DFT results

Q: What does r²SCAN+rVV10 give for C14H20N2S2 in P-1?
A: The average electron effective mass is 4.30 m0.

Q: What does r²SCAN+rVV10 give for O6Sb2U in C2/m?
A: The average electron effective mass is 16.00 m0.

Q: What does r²SCAN+rVV10 give for C20H10N4O2 in P-1?
A: The average electron effective mass is 4.90 m0.

Task: estimate the PBEsol result for CdSSeTe2Zn3 in Cm.
Answer: average electron effective mass 0.09 m0

Task: estimate the r2SCAN result for Al12Ba6Bi2O27 in R3.
Answer: average electron effective mass 2.00 m0

Q: What does r²SCAN+rVV10 give for Cl6CsIrNa in P312?
A: The average electron effective mass is 18.00 m0.

Task: estimate the HSE06 result for InGa2Sb3 in C222.
Answer: average electron effective mass 0.02 m0

Task: estimate the LDA result for Cl4Cs2F2Se in I4/mmm.
Answer: average electron effective mass 0.57 m0

Task: estimate the TASK result for Cl3Cs2IPb in I4mm.
Answer: average electron effective mass 0.39 m0

Q: What does r²SCAN+rVV10 give for As2Na4Sr in R-3m?
A: The average electron effective mass is 0.13 m0.

Q: What does r2SCAN give for InNa4O8Rh3 in R-3m?
A: The average electron effective mass is 1.00 m0.

Task: estimate the HSE06 result for AgAs2Sc3Se2 in P-4m2.
Answer: average electron effective mass 1.20 m0